Calculated properties

According to hybrid DFT (HSE06), WMn2O5 (space group C2/c) has a high-frequency dielectric constant of 4.99, an optical index n of 2.23, a birefringence magnitude of 0.103, a sub-gap reflectivity R of 0.146 and an α_el of 12.9 Å³ per formula unit. At the HSE06 + spin-orbit coupling level, Ga3Cs (space group I-4m2) shows an intrinsic Seebeck coefficient at room temperature with DOS scattering of -246 μV/K, an intrinsic Seebeck coefficient at 600 K with DOS scattering of -143 μV/K and an intrinsic Seebeck coefficient at 900 K with DOS scattering of -105 μV/K. According to r²SCAN+U, Tutton salt Rb2Mn(SO4)2·6H2O has an elastic constant C11 of 36.8 GPa, an elastic constant C12 of 20.5 GPa, an elastic constant C13 of 20.8 GPa, an elastic constant C22 of 42.1 GPa, an elastic constant C23 of 14.7 GPa and an elastic constant C33 of 38.3 GPa. According to EAM (force field), Co2Pd3Pt4 (space group C2/m) has an average volume per atom of 14.0 Å^3/atom. At the DFT (r2SCAN) level, GdSrF5 (space group C2/c) shows an energy of the next same-spin conduction band above the lowest conduction band of 0.00 eV, an effective mass (holes) of 12 m_e, a hole density-of-states effective mass of 8.4 m_e, an effective valence band density of states (300 K) of 6.2e+20 per cm³ and a splitting between the top valence band and the next same-spin band of 0.03 eV. According to r²SCAN+U, FeSb2O4 (space group P4_2/mbc) has a mean Fe spin magnetic moment including the spin polarization it induces of 4 μ_B. At the r²SCAN+rVV10 level, Cs3KCl4 (space group Cmmm) shows an electron density-of-states effective mass of 0.43 m_e, an electron effective density of states (Nc) at room temperature of 7.1e+18 per cm³, an energy difference between the first and second conduction bands of 0.39 eV, an effective mass (holes) of 2.3 m_e, a hole density-of-states effective mass of 11 m_e and an effective valence band density of states (300 K) of 8.9e+20 per cm³. At the RPBE level, tetragonal Zn3P2 shows a ΔH_f of -0.21 eV atom⁻¹. In the lab, Zn3P2 (P42/nmc) shows a formation enthalpy of -165.3 kJ/mol (298 K). At the r²SCAN+rVV10 level, Ti(10-10)/CdTe(110) shows a shortest nearest-neighbour distance across the interface of 2.75 angstrom and an interface dipole potential of -0.27 eV. At the DFT (r2SCAN) level, AlTaO4 (space group I41md) shows an energy spacing of the two uppermost valence bands of 0.66 eV. At the r²SCAN+U+rVV10 level, MnCoO4 (space group P2/m) shows an electron effective mass m* of 1.00 m_e. According to r²SCAN+rVV10, C6H15N3O7 (space group P2_1) has a Bader partial charge averaged over C sites of 0.68 e, a Bader partial charge averaged over H sites of 0.28 e, a Bader partial charge averaged over O sites of -0.97 e and a Bader partial charge averaged over N sites of -0.48 e. At the hybrid DFT (HSE06) level, InAl3SbAs3 (space group P3m1) (on the lattice of GaAl3SbAs3) shows a calculated lowest direct bandgap of 1.227 eV. According to DFT (r2SCAN), the (110) surface of Ca2Si5N8 (space group Cc) (ending in N (out of SiN2) over Si, from the bulk band edges) has a surface electron affinity of 1.65 eV. At the PET-OMat-S (machine-learned potential) level, AgNiBa6 (space group P-31c) shows an elastic modulus C44 of 5.65 GPa, a VRH Poisson's ratio of 0.261, a polycrystalline P-wave velocity of 2.204 km/s, a transverse wave speed c_T in a polycrystalline solid of 1.253 km/s and a Debye temperature Θ_D from the average sound velocity of 111.5 K. At the DFT (r2SCAN) level, pyrochlore Ti2Tm2O7 shows an elastic constant C11 of 384 GPa, an elastic constant C12 of 126 GPa and an elastic constant C44 of 106 GPa.